Computed values

Task: estimate the r²SCAN result for La2Ir2Pt2P3 (I-4m2).
Answer: density of electronic states at εF 0.43 per eV per atom

Task: estimate the r²SCAN+rVV10 result for PdIr3Se8 (C2/m).
Answer: density of electronic states at εF 0.44 per eV per atom

Q: What does r²SCAN+rVV10 give for Ba4AlAs4 (P4_2/nmc)?
A: The density of electronic states at εF is 0.90 per eV per atom.

Task: estimate the r²SCAN result for Ba2Ag3ZnAl4 (P-4m2).
Answer: density of electronic states at εF 0.63 per eV per atom

Q: What does r²SCAN give for V4Mn5Fe (P4/mmm)?
A: The density of electronic states at εF is 0.64 per eV per atom.

Task: estimate the r²SCAN result for La2Ir2Cu (Immm).
Answer: density of electronic states at εF 0.56 per eV per atom

Q: What does r²SCAN give for delta-Pu (Fm-3m)?
A: The density of electronic states at εF is 2.32 per eV per atom.

Q: What does r²SCAN+rVV10 give for AgRhTe4 (P2/m)?
A: The density of electronic states at εF is 0.33 per eV per atom.

Q: What does r²SCAN give for NiIr3Si2 (Pmc2_1)?
A: The density of electronic states at εF is 0.53 per eV per atom.

Q: What does r²SCAN give for Ti5V7 (P-3m1)?
A: The density of electronic states at εF is 1.34 per eV per atom.

Task: estimate the r²SCAN result for Pd6Au5Ga (Immm).
Answer: density of electronic states at εF 0.26 per eV per atom

Q: What does r²SCAN give for CaMg8Ni4 (I4/mmm)?
A: The density of electronic states at εF is 0.46 per eV per atom.

Q: What does r²SCAN give for Ca2RhPt3Al4 (P-4m2)?
A: The density of electronic states at εF is 0.36 per eV per atom.

Q: What does r²SCAN give for Mn4CoNi3Ge4 (Pm)?
A: The density of electronic states at εF is 0.39 per eV per atom.

Task: estimate the r²SCAN result for Ho2PdGe6 (Amm2).
Answer: density of electronic states at εF 0.22 per eV per atom

Task: estimate the r²SCAN result for Rh7Pt5 (C2/m).
Answer: density of electronic states at εF 1.53 per eV per atom

Task: estimate the r²SCAN result for Ca2Mg3Cu4 (C2/m).
Answer: density of electronic states at εF 0.37 per eV per atom

Q: What does r²SCAN give for SrPd2Sn (Pnma)?
A: The density of electronic states at εF is 0.44 per eV per atom.

Q: What does r²SCAN+rVV10 give for rock salt europium monoselenide?
A: The density of electronic states at εF is 0.28 per eV per atom.

Task: estimate the r²SCAN result for NbRh5Zn4 (P4/mmm).
Answer: density of electronic states at εF 0.55 per eV per atom

Q: What does r²SCAN give for Sc2Mn3Ru (P6_3/mmc)?
A: The density of electronic states at εF is 0.61 per eV per atom.

Q: What does r²SCAN give for Hf3NiCu2Zn3 (P-62m)?
A: The density of electronic states at εF is 0.72 per eV per atom.

Q: What does r²SCAN give for Ni8ZnGe2 (C2/m)?
A: The density of electronic states at εF is 0.67 per eV per atom.

Q: What does r²SCAN give for Y2Rh5SiB2 (P4/mbm)?
A: The density of electronic states at εF is 0.19 per eV per atom.